DFT results

formula, symmetry, method, result
Mg₂TeO₄F₂, No. 12, r2SCAN meta-GGA, unit cell volume (Z = 2) 209.7 Å³
FeCo₅, No. 189, DFT (PBEsol), unit cell volume (6 atoms) 63.05 Å³
NiAs₂O₄, No. 135, r2SCAN+U, unit-cell volume 385.3 Å³; number of atoms in the cell 28
LaCr₄C₄, No. 87, r2SCAN meta-GGA, conventional cell volume 207.9 Å³; number of formula units Z 2
MgSn₂HgSe₄, No. 10, DFT (PBEsol), unit cell volume 192.5 Å³; number of formula units Z 1
Ti3WMn2, P4/mmm, r2SCAN meta-GGA, cell volume V 92.76 Å³; number of formula units Z 1; volume per atom 15.46 Å³
alpha-MoB₂, No. 191, MACE-MPA-0 (machine-learned potential), volume of the conventional unit cell (Z = 1) 26.36 Å³
ordered CaAl₁.₅Ga₂.₅, No. 38, r2SCAN meta-GGA, conventional cell volume 408.7 Å³; number of atoms in the cell 20
Ba₃RhZn₃, No. 12, r2SCAN meta-GGA, conventional cell volume (Z = 4) 849.2 Å³
Mg(BF₄)(HF₂), No. 67, r2SCAN+rVV10, volume of the conventional unit cell (Z = 4) 426.6 Å³
Pt₂PdAl, No. 127, optB88-vdW, cell volume (Z = 2) 121.8 Å³
Zr₅AuBi₃, No. 193, r2SCAN meta-GGA, unit cell volume 407.5 Å³; number of atoms in the cell 18
Ba₂PbSc₄O₉, No. 166, r2SCAN meta-GGA, cell volume V (hexagonal axes) 688.5 Å³; number of formula units Z 3
FeSb2O4, P42/mbc, DFT (PBE), volume of the unit cell 450.5 Å³; number of formula units Z 4
Al₂BAs₃, No. 119, PET-OMAD-S (machine-learned potential), cell volume V (Z = 2) 235.4 Å³
Al₇Bi₃As₂Sb₂, No. 160, r2SCAN meta-GGA, "volume of the conventional unit cell (hexagonal axes, Z = 3) 1201 Å³; volume per atom 28.59 Å³"
Np₂Co₂In, No. 127, r2SCAN meta-GGA, volume of the unit cell 193.7 Å³; number of atoms in the cell 10
Li3Sn, R-3m, r2SCAN meta-GGA, unit cell volume (hexagonal axes) 860.2 Å³; number of formula units Z 12
SrPt₂GaGe, No. 129, DFT (PBEsol), cell volume V 193.4 Å³; number of formula units Z 2
Ag3Fe3Sc2O3F12, R32, r2SCAN meta-GGA, unit cell volume (hexagonal axes) 988.8 Å³; number of atoms in the cell 69
BeSiO₂F₂, No. 113, rev-vdW-DF2, cell volume V 127.3 Å³; number of atoms in the cell 12
AlZrSc₅Sn, No. 38, DFT (PBEsol), volume of the conventional unit cell 341.4 Å³; number of atoms in the cell 16; volume per atom 21.34 Å³
Pd₅In, No. 10, HSE06 hybrid DFT, cell volume V 93.75 Å³; number of formula units Z 1
AgAsSe, Pbcn, r2SCAN meta-GGA, volume of the unit cell (Z = 24) 1829 Å³
zinc-blende ZnS, No. 216, optB88-vdW, volume of the unit cell 162.0 Å³; number of atoms in the cell 8
Ba2Sc2O5, P4/mmm, r2SCAN meta-GGA, volume of the unit cell 141.9 Å³; number of formula units Z 1
AgCdCr2O8, C2/m, r2SCAN+U, conventional cell volume (24 atoms) 341.0 Å³
CdAg₃, No. 63, SOGGA, unit cell volume (Z = 4) 273.3 Å³
BaCrNiAs₂, No. 119, optPBE-vdW, unit cell volume 212.1 Å³; number of atoms in the cell 10
Sr2LiO2Br, R-3m, DFT (PBEsol), unit cell volume (hexagonal axes) 386.0 Å³; number of atoms in the cell 18
Ag6SbPS6, R3, r2SCAN meta-GGA, "unit-cell volume (hexagonal axes, Z = 3) 923.3 Å³; volume per atom 21.98 Å³"
Y₂IrNi, No. 38, DFT (PBEsol), cell volume 161.6 Å³; number of formula units Z 2